Computed values

Q: What does r2SCAN meta-GGA give for K2PdSe2 (space group Immm, No. 71)?
A: The net moment is 0.00 μB/formula unit.

Q: What does r2SCAN+rVV10 give for ZnMn2TiO6 (space group R3) (remark: another spin order may be lower)?
A: The net moment is 2.0 μB/formula unit.

Q: What does DFT (PBE) give for V6SiP (space group Pm-3)?
A: The net moment is 0.00 μB/formula unit.

Task: estimate the r2SCAN+rVV10 result for MgTiN2 (space group R-3m, No. 166).
Answer: net moment 0.00 μB/formula unit

Q: What does BEEF-vdW give for spinel Mg2VO4 (remark: other calculations of this phase find no net moment)?
A: The net moment is 1.00 μB/formula unit.

Q: What does r2SCAN meta-GGA give for Mn9AgIr2N3 (space group P-3m1, No. 164) (remark: another spin order may be lower)?
A: The net moment is 32.17 μB/formula unit.

Q: What does r2SCAN meta-GGA give for Hf6TeO14 (space group P-1, No. 2)?
A: The net moment is 0.00 μB/formula unit.

Task: estimate the r2SCAN meta-GGA result for ThCu2Sn2 (space group P4/nmm).
Answer: net moment 0.00 μB/formula unit

Q: What does r2SCAN meta-GGA give for CsAgMgI4 (space group I222)?
A: The net moment is 0.00 μB/formula unit.

Task: estimate the DFT (PBE) result for CsRb4Au5 (space group I4/m, No. 87).
Answer: net moment 0.00 μB/formula unit

Q: What does r2SCAN meta-GGA give for BaFe2SbO6 (space group P21/m, No. 11)?
A: The net moment is 0.00 μB/formula unit.

Task: estimate the r2SCAN meta-GGA result for Ca6HgO8 (space group Fm-3m, No. 225).
Answer: net moment 0.00 μB/formula unit

Q: What does r2SCAN meta-GGA give for Ca2CoIr3Ga4 (space group P-4m2, No. 115)?
A: The net moment is 0.00 μB/formula unit.

Task: estimate the DFT (PBE) result for PdCo (space group R-3m, No. 166) (remark: not the ground state).
Answer: net moment 0.00 μB/formula unit

Q: What does DFT-LDA give for NiCo5Pd2 (space group P3m1, No. 156) (remark: another spin order may be lower)?
A: The net moment is 9.00 μB/formula unit.

Q: What does r2SCAN meta-GGA give for Hf3Ta3N8 (space group P-6, No. 174)?
A: The net moment is 0.00 μB/formula unit.

Q: What does r2SCAN meta-GGA give for Ag2ScRuO5 (space group P2/c)?
A: The net moment is 0.00 μB/formula unit.

Task: estimate the r2SCAN meta-GGA result for Pb12Ti11RuO35F (space group Fmm2, No. 42) (remark: the magnetic order is undecided).
Answer: net moment 1.00 μB/formula unit

Task: estimate the r2SCAN meta-GGA result for TbFe6Sn6 (space group Cmcm, No. 63) (remark: 4f moments left out; the magnetic order is undecided).
Answer: net moment 0.00 μB/formula unit

Q: What does r2SCAN+rVV10 give for orthorhombic Pb2MgWO6?
A: The net moment is 0.00 μB/formula unit.

Q: What does DFT (PBE) give for CaZnPH (space group P4/nmm, No. 129)?
A: The net moment is 0.00 μB/formula unit.

Q: What does r2SCAN meta-GGA give for RbAlSiS4 (space group I-4, No. 82)?
A: The net moment is 0.00 μB/formula unit.

Task: estimate the WC result for rutile MoO2 (space group P42/mnm).
Answer: net moment 1.87 μB/formula unit

Q: What does r2SCAN+rVV10 give for NaGaIBr (space group Cmcm, No. 63)?
A: The net moment is 0.00 μB/formula unit.

Q: What does RPBE give for Sc5Sn3 (space group P63/mcm, No. 193)?
A: The net moment is 0.00 μB/formula unit.

Q: What does DFT (PBE) give for Sc2NbCo5B2 (space group P4/mbm, No. 127)?
A: The net moment is 0.00 μB/formula unit.

Q: What does r2SCAN meta-GGA give for Ti2Co3Al (space group Cmmm, No. 65)?
A: The net moment is 2.00 μB/formula unit.

Q: What does r2SCAN meta-GGA give for AgCuAs2O6 (space group C2/c, No. 15)?
A: The net moment is 0.00 μB/formula unit.

Task: estimate the r2SCAN+rVV10 result for Bi2Mg9Te6 (space group P-4m2, No. 115).
Answer: net moment 0.00 μB/formula unit

Q: What does r2SCAN meta-GGA give for RuCoCuAl (space group P4mm, No. 99) (remark: another spin order may be lower)?
A: The net moment is 2.19 μB/formula unit.

Q: What does r2SCAN+D3(BJ) give for Mg2NiBr6 (space group C2/m, No. 12) (remark: other calculations of this phase find no net moment)?
A: The net moment is 2.00 μB/formula unit.

Task: estimate the DFT-LDA result for CrF3 (space group R-3c, No. 167) (remark: other calculations of this phase find no net moment).
Answer: net moment 3.0 μB/formula unit